## beryllium cadmium zinc telluride BeCd₂Zn₅Te₈ (R3m, #160)
DFT (PBEsol) results
unit cell volume (hexagonal axes): 1376 Å³
number of formula units Z: 3

## Li₂HgSnS₂Te₂ (C2, #5)
DFT (PBEsol) results
conventional cell volume (16 atoms): 431.7 Å³

## tungsten phosphide WP (P6̄m2, #187)
DFT (r2SCAN) results
cell volume V (Z = 1): 28.92 Å³
volume per atom: 14.46 Å³

## intermetallic Ti₂TaSn (P4₂/mmc, #131)
DFT (r2SCAN) results
cell volume V: 144.8 Å³
number of formula units Z: 2

## InGaBN₃ (Cm, #8)
DFT (PBE) results
unit cell volume (Z = 4): 259.1 Å³
volume per atom: 10.80 Å³

## intermetallic Zr₁₂Mn₂CuAu (Cmmm, #65)
PET-OMat-S (machine-learned potential) results
cell volume: 649.7 Å³
number of atoms in the cell: 32

## intermetallic Ag₃PtCu₂Al₁₀ (Amm2, #38)
MACE-MPA-0 (machine-learned potential) results
unit cell volume: 499.5 Å³
number of formula units Z: 2

## rock-salt TmAs (Fm3̄m, #225)
LAK results
unit cell volume: 194.0 Å³
number of atoms in the cell: 8
volume per atom: 24.25 Å³